Computed values

Q: What does DFT (r2SCAN) give for Nb₈V [I4/mmm, tetragonal]?
A: The volume is 18 Å³/atom.

Task: estimate the r2SCAN+rVV10 shifted to the HSE06 gap result for AuHI [Fmmm, orthorhombic].
Answer: calculated onset above band gap 0.85 eV, onset of direct absorption at 10 per μm 3.22 eV, direct absorption at 589 nm 0.00 per μm and efficiency of an ideal solar cell 0.5 μm thick by direct absorption 2.9 %

Q: What does r2SCAN shifted to the HSE06 gap give for Fr2SeF6 [P-3m1]?
A: The refractive index at 589 nm (across c) is 1.70 and the refractive index at 589 nm (along c) is 1.69.

Task: estimate the DFT (r2SCAN) result for Ba₂YbIrO₆ [Fm-3m, cubic].
Answer: magnetisation 0.24 T and spin polarisation at Fermi level -100 %

Q: What does r2SCAN+rVV10 give for amorphous Ge–Si–Sb–Se (29 at.% Ge, 13 at.% Si, 19 at.% Sb and 39 at.% Se) (remark: a learned potential made the glass; this method failed its lab check; its conductivities tend to be low)?
A: The Allen-Feldman thermal conductivity (600 K) is 0.167 W/(m K).

Task: estimate the DFT (r2SCAN) result for CoPd₅Te [P4/mmm, tetragonal].
Answer: states at the Fermi level 0.34 per eV per atom

Q: What does DFT (r2SCAN) give for Sr₃CaZn₈ [R3m, rhombohedral] (remark: metallic, and in good metals electrons carry most of the heat)?
A: The bulk over shear modulus is 1.80, the longitudinal sound speed is 3.84 km/s, the transverse sound speed is 2.17 km/s, the mean sound speed is 2.41 km/s, the Debye temperature is 258 K and the minimum lattice thermal conductivity is 0.59 W/(m K).

Q: What does hybrid DFT (HSE06) give for aluminum phosphate (AlPO₄) [P-43m, cubic]?
A: The calculated least direct gap is 7.95 eV.

Task: estimate the r2SCAN+SOC result for VMnRuZn [F-43m, cubic].
Answer: orbital moments (spins along a, V) -0.015 μB, orbital moments (spins along a, Mn) 0.022 μB and orbital moments (spins along a, Ru) 0.023 μB

Task: estimate the r2SCAN+SOC result for Ag3SbSe2S2 [C2] (remark: The undoped crystal's own electrons and holes change the coefficient by 10 μV/K or more up to 10¹⁸ per cm³ at 600 K and up to 10¹⁹ at 900 K, and the second set's often at heavier doping and lower temperature too. Those values, of which some even have their sign reversed, hang on the gap, and on giving electrons and holes the same relaxation time. r2SCAN usually makes a gap too narrow. HSE06 gives these bands a gap of 1.07 eV).
Answer: undoped Seebeck coefficient (300 K) -384 μV/K, undoped Seebeck coefficient (600 K) -250 μV/K and undoped Seebeck coefficient (900 K) -191 μV/K

Task: estimate the r2SCAN+rVV10 with HSE06 band edges result for HoTl(110) on GeS(001) (remark: this method failed a lab check: a barrier's change between two metals on one substrate; 4f levels left out).
Answer: electron barrier 0.78 eV and hole barrier 0.90 eV

Task: estimate the DFT (r2SCAN) result for LaPd₃Ga [Imma, orthorhombic].
Answer: formation energy -0.8 eV/atom